Calculated properties

DFT-PBEsol run on ZrTiZnN [#10] finished: cell volume V = 114.8 Å³, number of atoms in the cell = 8
AM05 run on NiPd3In2 [#164] finished: cell volume V = 93.23 Å³, number of atoms in the cell = 6, volume per atom = 15.54 Å³
DFT-r2SCAN run on CdZrNi2In [#65] finished: conventional cell volume = 339.5 Å³, number of formula units Z = 4
DFT-r2SCAN run on RbSnTe2 [#140] finished: unit-cell volume (Z = 4) = 601.3 Å³
DFT-PBEsol run on Ca3Ga4Al2 [#12] finished: volume of the conventional unit cell (18 atoms) = 386.4 Å³
DFT-PBEsol run on Sr2ScRuO6 [#225] (remark: not the ground state) finished: conventional cell volume (40 atoms) = 500.4 Å³
DFT-r2SCAN run on V2CoC2 [#139] finished: cell volume V = 96.80 Å³, number of formula units Z = 2
DFT-r2SCAN run on LiSmSe2 [#166] finished: conventional cell volume (hexagonal axes, Z = 3) = 291.7 Å³
DFT-r2SCAN run on LuTa3O9 [#11] finished: unit cell volume = 315.6 Å³, number of atoms in the cell = 26
SevenNet-l3i5 (machine-learned potential) run on ScCdGe [#186] finished: volume of the unit cell = 122.8 Å³, number of atoms in the cell = 6, volume per atom = 20.47 Å³
rev-vdW-DF2 run on TlSb [#12] finished: cell volume V = 255.4 Å³, number of atoms in the cell = 8
r²SCAN+rVV10 run on BaBi2Te4 [#122] finished: unit cell volume (Z = 4) = 1004 Å³, volume per atom = 35.87 Å³
DFT-PBEsol run on cubic TaC finished: volume of the unit cell (8 atoms) = 87.53 Å³, volume per atom = 10.94 Å³
SevenNet-0 (machine-learned potential) run on RbHgScF6 [P312] finished: cell volume = 182.1 Å³, number of atoms in the cell = 9
DFT-r2SCAN run on RbCu(SO4)2 [P-1] finished: unit cell volume = 170.0 Å³, number of formula units Z = 1
r²SCAN+SOC run on Ti2AuC MAX phase finished: cell volume V = 110.3 Å³, number of formula units Z = 2